Computed values

formula, symmetry, case, method, result
ordered Sn0.5Si0.5O2, "Cmmm, orthorhombic", "(001) biaxial strain, ε = -3%", PBE+D3(BJ), average volume per atom 9.8 Å³/atom
Fe2Ba3O7, "Cmce, orthorhombic", -, r2SCAN+U, ΔE vs. competing phases 18 meV per atom